crystal  symmetry  method  result
NaMgAs  P4/nmm  PBEsol  volume of the unit cell (Z = 2) 136.7 Å³
Cs<sub>2</sub>V<sub>2</sub>HCl<sub>5</sub>  Amm2  r2SCAN+U+rVV10  volume of the unit cell (Z = 2) 514.8 Å³; volume per atom 25.74 Å³